First-principles data

| compound | space group | system | theory | mean tensile surface stress (τ_11 + τ_22)/2 [N/m] |
|---|---|---|---|---|
| Ag3Zn5(110) surface | Cmmm | outermost layer a half-occupied layer of AgZn, subsurface Ag | DFT (r2SCAN) | 1.6 |
| Ti3P-type Ta3Si(001) surface | - | outermost layer Ta, subsurface Ta and TaSi | DFT (r2SCAN) | 1.9 |
| NbRh3 | Pm-3m | (111) surface, ending in NbRh3 over NbRh3 | DFT (r2SCAN) | 1.8 |
| CaSn2F6(010) surface | P-1 | outermost layer F, subsurface SnF | r²SCAN+rVV10 | 0.0 |
| Y6IrI10(011) surface | P-1 | outermost layer I, subsurface I (out of YI), I, Y (out of YI), Y and Y | r²SCAN+rVV10 | 0.0 |
| Zr6CuTe2(10-10) surface | P-62m | outermost layer Zr, subsurface Te | DFT (r2SCAN) | 0.6 |
| HgCdTe2 | Pmn21 | (100) surface, ending in HgCdTe2 over HgCdTe2 | r²SCAN+rVV10 | 0.3 |
| TeOF2 | P21 | (100) surface, ending in half a plane of F over Te | DFT (r2SCAN) | 0.1 |
| orthorhombic cobalt diantimonide(101) surface | - | outermost layer Sb, subsurface Co | DFT (r2SCAN) | 0.1 |
| CuScZrS4(011) surface | Imma | outermost layer a half-occupied layer of Sc, subsurface Cu | DFT (r2SCAN) | -0.6 |
| double perovskite Ba2CoMoO6(100) surface | - | outermost layer a half-occupied layer of Ba, subsurface O | r²SCAN+U | 2.2 |
| ZrMoGe | Pnma | (001) surface, ending in Zr over Ge | DFT (r2SCAN) | 2.8 |
| Cu3Al(111) surface | P4/mmm | outermost layer Cu3Al, subsurface Cu3Al | DFT (r2SCAN) | 2.7 |
| InGaO2(10-11) surface | R-3m | outermost layer a half-occupied layer of In, subsurface O | DFT (r2SCAN) | 1.5 |
| IrSn4(010) surface | Ccce | outermost layer 2 Sn, subsurface Ir | DFT (r2SCAN) | -0.8 |
| scheelite-type silver pertechnetate(101) surface | I41/a | outermost layer Ag, subsurface O | DFT (r2SCAN) | 0.2 |
| YAlSi2(10-11) surface | P-3m1 | outermost layer Si, subsurface Al | DFT (r2SCAN) | 0.3 |
| Hf4CuSi4(001) surface | C2/m | outermost layer HfSi, subsurface HfSi and Cu | DFT (r2SCAN) | 2.0 |
| Ba3Cu2As4(20-1) surface | C2/m | outermost layer BaAs, subsurface As | r²SCAN+rVV10 | 0.2 |
| cubic cadmium sulphide(110) surface | F-43m | outermost layer CdS, subsurface CdS | DFT (r2SCAN) | 0.1 |
| PdGa(100) surface | P213 | outermost layer PdGa, subsurface PdGa | DFT (r2SCAN) | 1.2 |
| cesium dithionate(10-10) surface | P63mc | outermost layer Cs (out of CsS2), subsurface O, 2 O, 2 S (out of CsS2) and 2 O | DFT (r2SCAN) | 0.2 |
| Ba4Sn2O(110) surface | P21/m | outermost layer Ba, subsurface Ba and Sn | DFT (r2SCAN) | 0.2 |
| TiGeSi(010) surface | Fdd2 | outermost layer TiGeSi, subsurface TiGeSi | DFT (r2SCAN) | 2.6 |
| Eu(BH4)2 | Pbcn | (010) surface, ending in 2 H over Eu | DFT (r2SCAN) | -0.3 |
| BCAO(01-12) surface | R-3 | outermost layer O, subsurface Co | r²SCAN+U | 0.7 |
| LaScCu2Si2 | P-3m1 | (10-12) surface, ending in Si over Cu | DFT (r2SCAN) | 1.1 |
| Zr5Sb3P(0001) surface | P63/mcm | outermost layer a half-occupied layer of Zr2P, subsurface Zr3Sb3 | DFT (r2SCAN) | 1.2 |
| LaMgGe(100) surface | P4/nmm | outermost layer a half-occupied layer of LaMgGe, subsurface LaMgGe | DFT (r2SCAN) | 0.9 |
| Ca2MnIr3(01-12) surface | R-3m | outermost layer a half-occupied layer of MnIr, subsurface Ca | DFT (r2SCAN) | 1.7 |